First-principles data

At the r²SCAN level, AuInZrS3 (space group Cmcm, No. 63) shows a compression modulus of 59 GPa.
According to r²SCAN, Ta3V2W3 (space group Immm, No. 71) has a compression modulus of 225 GPa.
At the r²SCAN level, Ca2ScAg2 (space group P4/mbm, No. 127) shows a compression modulus of 46 GPa.
According to r²SCAN, SrCuZn3 (space group Cmcm, No. 63) has a compression modulus of 59 GPa.
According to r²SCAN, HfPd6Ge (space group Cmmm) has a compression modulus of 178 GPa.
According to MACE-MPA-0+D3(BJ) (machine-learned potential), SrPdH6 (space group R-3m) has a compression modulus of 46 GPa.
According to r²SCAN+rVV10, ordered AlSb0.25As0.75 (space group P-43m, No. 215) has a compression modulus of 71 GPa.
At the r²SCAN level, NaFe2Mo2O8(OH)·H2O (space group Cm, No. 8) shows a compression modulus of 56 GPa.